DFT results

When MgB12H10 in Imma is calculated with r²SCAN, the unit cell volume (Z = 4) is 1156 Å³.
We ran GGA-PBEsol on tetragonal NiPt4 in I4/m, #87 and found that its conventional cell volume (10 atoms) is 142.1 Å³.
We ran r²SCAN+rVV10 on tetragonal PbPd2Lu2 in P4/mbm, #127 and found that its cell volume V is 211.2 Å³ and its number of formula units Z is 2.
When rhombohedral ZrIn3Bi3Te8 in R-3m, #166 is calculated with r²SCAN, the unit cell volume (hexagonal axes) is 1569 Å³ and the number of formula units Z is 3.
When tetragonal Sn2KCl5 in I4/mcm, #140 is calculated with LDA, the cell volume V (32 atoms) is 778.0 Å³ and the volume per atom is 24.31 Å³.
When Sr2GaOsO6 in P4/mmm is calculated with r²SCAN, the conventional cell volume (10 atoms) is 121.1 Å³.
When Zn4FeGaO7 in P63/mmc is calculated with PBE+U, the unit cell volume (Z = 2) is 306.5 Å³ and the volume per atom is 11.79 Å³.
When In3AlNSb3 in Pmm2 is calculated with PET-OMat-S (machine-learned potential), the conventional cell volume is 229.9 Å³, the number of formula units Z is 1 and the volume per atom is 28.74 Å³.
When orthorhombic TiLaNO2 in I212121, #24 is calculated with MACE-MPA-0+D3(BJ) (machine-learned potential), the cell volume (Z = 4) is 245.4 Å³.
We ran GGA-PBE on hexagonal SnSrSe3 in P63mc, #186 and found that its volume of the unit cell is 299.7 Å³ and its number of atoms in the cell is 10.
We ran r²SCAN on RhCu3H in Imma and found that its unit-cell volume (Z = 4) is 205.4 Å³ and its volume per atom is 10.27 Å³.
When tetragonal YNaGe2O6 in P4/mmm, #123 is calculated with GGA-PBEsol, the cell volume (10 atoms) is 103.9 Å³ and the volume per atom is 10.39 Å³.